DFT (PBEsol) predicts that WAl3 [Pm-3m, #221] has a lowest optical phonon at the zone centre (negative if imaginary) of 189.1 cm⁻¹.